Computed values

Formula, Space group, Theory, "r2SCAN Ziman electron-phonon resistivity at 77 K, SOC-corrected where applicable [uOhm cm]"
Hf2SiAs3, "P-4m2, No. 115", "the Boltzmann equation for a metal (r2SCAN, scaled by Ziman's formula, with PBEsol's spin-orbit correction)", 5.08
ScTe, "P6_3/mmc, No. 194", "the Boltzmann equation for a metal (r2SCAN, scaled by Ziman's formula, with PBEsol's spin-orbit correction)", 14.51